{"formula": "Ba2SeBr2", "sg": "No. 166", "xc": "r2SCAN+rVV10", "energy above hull [meV/atom]": 98, "cohesive energy [eV/atom]": 4.42, "density [g/cm³]": 4.37}
{"formula": "La3Ga3Al2SnO14", "sg": "P321", "xc": "r2SCAN", "energy above hull [meV/atom]": 17, "cohesive energy [eV/atom]": 5.98, "density [g/cm³]": 5.62, "formation energy with spin-orbit coupling [eV/atom]": -2.908}
{"formula": "Ac2H4Te", "sg": "No. 166", "xc": "r2SCAN", "energy above hull [meV/atom]": 0.0, "cohesive energy [eV/atom]": 3.70, "density [g/cm³]": 7.36, "formation energy with spin-orbit coupling [eV/atom]": -1.032}
{"formula": "YPb2RbF8", "sg": "No. 47", "xc": "r2SCAN", "energy above hull [meV/atom]": 38, "cohesive energy [eV/atom]": 4.71, "density [g/cm³]": 6.07, "formation energy with spin-orbit coupling [eV/atom]": -3.182}